Simulation summary

According to r2SCAN+rVV10, Sr$_3$RuC$_4$N$_4$ in No. 8 has a ρ of 3.86 g/cm^3 and a cohesion energy of 5.82 eV atom⁻¹.

At the r2SCAN+rVV10 level, Rb2HgS2 in I4/mmm shows a ρ of 3.93 g/cm^3, an energy relative to competing phases of 6 meV/atom and a cohesion energy of 2.70 eV atom⁻¹.

According to r²SCAN, the sodium lithium chromium oxide NaLiCrO$_4$ in No. 63 has a ρ of 2.88 g/cm^3 and a cohesion energy of 4.58 eV atom⁻¹.

At the r2SCAN+U level, MgTiMo2O6 in Imm2 shows a ρ of 5.12 g/cm^3 and an energy relative to competing phases of 188 meV/atom.

At the r2SCAN+rVV10 level, the lanthanum ytterbium arsenide LaYbAs in No. 139 shows a ρ of 8.00 g/cm^3, an energy relative to competing phases of 26 meV/atom, a cohesion energy of 4.38 eV atom⁻¹ and a DOS(E$_F$) of 0.63 per eV per atom.

According to r2SCAN+U, Ti$_6$MnTeO$_{16}$ in No. 69 has a ρ of 4.68 g/cm^3 and an energy relative to competing phases of 22 meV/atom.

At the GGA-PBEsol level, Ni3CdN in Pm-3m (+3% biaxial strain in the (001) plane) shows a ρ of 8.867 g/cm^3, a mean nearest-neighbour (NN) spacing of 2.062 Å, a d$_{min}$(N–first shell) of 1.852 Å, a maximum first-shell bond length around nitrogen of 1.955 Å and a relative change in the (001) interplanar spacing of -2.454 %.

At the r²SCAN level, titanium monohydride in No. 225 shows a ρ of 4.46 g/cm^3, an energy relative to competing phases of 57 meV/atom, a cohesion energy of 3.87 eV atom⁻¹ and a DOS(E$_F$) of 0.78 per eV per atom.

According to GGA-PBE, potassium metaborate in No. 146 has a ρ of 1.71 g/cm^3, an energy relative to competing phases of 58 meV/atom and a cohesion energy of 5.58 eV atom⁻¹. As measured, KBO2 (R-3c) has a density of 2.3 g/cm³ (298 K).

According to r²SCAN, TaP in P-6m2 has a ρ of 11.15 g/cm^3, a cohesion energy of 6.69 eV atom⁻¹ and a DOS(E$_F$) of 0.143 per eV per atom. When TaP (NbAs type, I41md) is measured, the density is 10.9 g/cm³.

According to r²SCAN, NaTa2Se4 in Imm2 has a ρ of 7.19 g/cm^3, a cohesion energy of 4.94 eV atom⁻¹ and a DOS(E$_F$) of 0.45 per eV per atom.

According to r2SCAN+D4, Zr4O2N3F3 in P1 has a ρ of 5.56 g/cm^3.

According to r²SCAN, intermetallic Mg$_3$Hf$_3$Os$_2$In$_2$ in No. 123 has a ρ of 9.86 g/cm^3, an energy relative to competing phases of 61 meV/atom, a cohesion energy of 4.87 eV atom⁻¹ and a DOS(E$_F$) of 0.46 per eV per atom.

According to GGA-PBE, ordered ScIn$_{0.75}$Ga$_{0.25}$ in No. 139 has a ρ of 5.66 g/cm^3, a cohesion energy of 3.71 eV atom⁻¹ and a DOS(E$_F$) of 0.63 per eV per atom.

According to r²SCAN, chromium monoboride in No. 141 has a ρ of 5.11 g/cm^3, an energy relative to competing phases of 933 meV/atom, a cohesion energy of 4.33 eV atom⁻¹ and a DOS(E$_F$) of 0.49 per eV per atom. As measured, CrB (Cmcm) has a density of 6.2 g/cm³ (single crystal).

At the r2SCAN+rVV10 level, aluminium phosphate in No. 63 shows a ρ of 3.53 g/cm^3, an energy relative to competing phases of 26 meV/atom and a cohesion energy of 5.98 eV atom⁻¹. Experiment gives AlPO4 (phase not stated) a density of 2.59 g/cm³ (298 K, hexagonal).